Calculated properties

Formula	Space group	System	Method	Remark	Result	expt.
SrVP	P4/nmm	-	r2SCAN+rVV10	-	average QTAIM charge of Sr 1.01 e; average QTAIM charge of V 0.87 e; average QTAIM charge of P -1.88 e	-
VNb6Tl2Cl18	R-3	T = 300 K	r2SCAN+U	-	frequency ω at which the normalized cumulative κ_L of 100 nm grains reaches 50% 72 1/cm; frequency ω at which the normalized cumulative κ_L of 100 nm grains reaches 90% 225 1/cm	-
CuMg3Ca4	P4/mmm	-	r2SCAN	-	interband contribution to ε_2 at 3 eV 5.2; interband contribution to ε_2 at 5 eV 2.7	-
C15 Ir2Gd	-	-	BEEF-vdW	-	cell parameter a 7.642 Å	a = 7.55 Å (C15 Cu2Mg type)
PdZr4As	P4/mcc	-	r2SCAN	-	interband contribution to ε_2 at 0.5 eV 69; interband contribution to ε_2 at 0.75 eV 61; interband contribution to ε_2 at 1 eV 52; interband contribution to ε_2 at 1.25 eV 34; interband contribution to ε_2 at 1.5 eV 27; interband contribution to ε_2 at 2 eV 23	-
Ca3Ni/a-ZrO2 interface	-	-	r2SCAN	a learned potential made the glass; this method failed a lab check: effective work function on HfO₂	effective work function 3.526 eV	-
CeCs2I4Br2	C2/m	-	r2SCAN+rVV10	-	DOS-weighted average of E − E_VBM over occupied I 5p states -1.15 eV; number of electrons in occupied 4p states per Br atom 5.4; DOS-weighted average of E − E_VBM over occupied Br 4p states -1.76 eV	-
Co3AsP	Pnma	-	r2SCAN+rVV10	-	average volume per atom 13 Å³ per atom	-
α-zirconium	-	Zr 3d5/2 photoelectron line	HSE06	-	core-level binding energy referenced to the Fermi level 178.00 eV	-
SrNiF6	R-3m	Ni vacancy	r2SCAN with HSE06 band edges	further charges may be stable	donor level (0/+) above E_v 1.83 eV; donor level (0/+) below E_c 2.11 eV; acceptor level (−/0) above E_v 2.56 eV; acceptor level (−/0) below E_c 1.38 eV; double acceptor level (2−/−) above E_v 2.90 eV; double acceptor level (2−/−) below E_c 1.03 eV	-
Ni2In2Bi	P3m1	neutral Ni interstitial, 30-atom cell	MS-PBEl	-	mean density of states in a window of roughly ±0.4 eV centred on E_F 0.480 states/eV per atom	-
LiNaH4O2BrI	Pm	-	DD-PBE0	-	calculated band gap E_g 6.4 eV	-
C5H3N3OS	C2/c	-	r2SCAN+rVV10	-	minimum C–H interatomic distance 1.08 Å; shortest N–N distance 1.12 Å; minimum C–O interatomic distance 1.22 Å; shortest C–C distance 1.38 Å; minimum C–S interatomic distance 1.70 Å	-
ZrS3	P21/m	-	r2SCAN+rVV10 shifted to the HSE06 gap	-	RI (λ = 589 nm, ⊥ ab plane) 2.78; refractive index along the a axis at 589 nm 3.02; b-axis refractive index at 589 nm 3.16	-
In2Au3Ag3	Pmmm	-	r2SCAN	-	D(E_F) 0.28 per eV per atom	-
AuAg2Ge	C2/c	-	r2SCAN	-	Ag 4d PDOS at E_F (states/eV/Ag atom) 0.051; Au 5d PDOS at E_F (states/eV/Au atom) 0.091; Ge 4s PDOS at E_F (states/eV/Ge atom) 0.068; Ge 4p PDOS at E_F (states/eV/Ge atom) 0.52	-